DFT results

Q: What does r2SCAN meta-GGA give for rhodium diphosphide (RhP₂) [Pbca]?
A: The magnetic moment per formula unit is 0.00 μB.

Task: estimate the r2SCAN meta-GGA result for KNaTa₂O₆ [R3].
Answer: magnetic moment per formula unit 0.00 μB

Q: What does PBE+D2 give for inverse Heusler Mn₂CoAl (remark: doubtful)?
A: The magnetic moment per formula unit is 2.00 μB.

Task: estimate the r2SCAN meta-GGA result for Hf₄C₂O [C2/m].
Answer: magnetic moment per formula unit 0.00 μB

Q: What does r2SCAN meta-GGA give for BaAg₂Hg₂O₄ [P4/nbm]?
A: The magnetic moment per formula unit is 0.00 μB.

Q: What does DFT (PBEsol) give for TiVO3 [Pm-3m] (remark: not the ground state)?
A: The magnetic moment per formula unit is 1.69 μB.

Q: What does r2SCAN meta-GGA give for VF3 [P21/c]?
A: The magnetic moment per formula unit is 2.0 μB.

Task: estimate the DFT (PBEsol) result for Nb2Fe3Al [P63/mmc] (remark: other calculations of this phase find no net moment).
Answer: magnetic moment per formula unit 4.40 μB

Task: estimate the rev-vdW-DF2 result for half-Heusler ZrRhBi.
Answer: magnetic moment per formula unit 0.00 μB

Task: estimate the r2SCAN+D4 result for Ta₅SeS₂ [P4/nmm].
Answer: magnetic moment per formula unit 0.00 μB

Task: estimate the r2SCAN+rVV10 result for ZrSnSi₂Se₆ [P3̄1c].
Answer: magnetic moment per formula unit 0.00 μB

Q: What does r2SCAN meta-GGA give for NaRa₂IO₆ [Fm3̄m]?
A: The magnetic moment per formula unit is 0.00 μB.